Computed values

- ScB3N4 (space group Imm2): r2SCAN+D3(BJ) volume of the conventional unit cell (16 atoms) 169.0 Å³
- intermetallic Ca4Zn3Cu3Al2 (space group Pm): HSEsol volume of the conventional unit cell (Z = 1) 228.1 Å³
- CsGeI2Br (space group P4/mmm): DFT-r2SCAN unit cell volume 198.3 Å³, number of formula units Z 1
- Ag2ScGaSSe3 (space group P1): DFT-r2SCAN unit cell volume 202.5 Å³, number of formula units Z 1
- silver (space group R-3m): DFT (LDA) volume of the conventional unit cell (hexagonal axes) 144.1 Å³, number of atoms in the cell 9, volume per atom 16.01 Å³
- Cd2Zn3SeTe4 (space group R3m): DFT-PBEsol volume of the conventional unit cell (hexagonal axes) 874.6 Å³, number of atoms in the cell 30, volume per atom 29.15 Å³
- MgGe2S2Se (space group I4/mmm): DFT-r2SCAN cell volume (Z = 2) 239.2 Å³
- La4Hf2TiO12 (lanthanum hafnium titanium oxide) (space group R-3): DFT-HSE06 unit cell volume (hexagonal axes) 743.1 Å³, number of atoms in the cell 57
- intermetallic ThAg2 (space group I4/mmm): DFT-PBEsol unit cell volume 131.6 Å³, number of atoms in the cell 6, volume per atom 21.94 Å³
- InAl4N2As3 (space group R3m): DFT-r2SCAN conventional cell volume (hexagonal axes, 30 atoms) 555.9 Å³
- intermetallic Pt7Ag3 (space group Amm2): MS2 unit cell volume 306.2 Å³, number of atoms in the cell 20
- AlB2-type zirconium diboride: DFT-r2SCAN unit-cell volume 30.85 Å³, number of formula units Z 1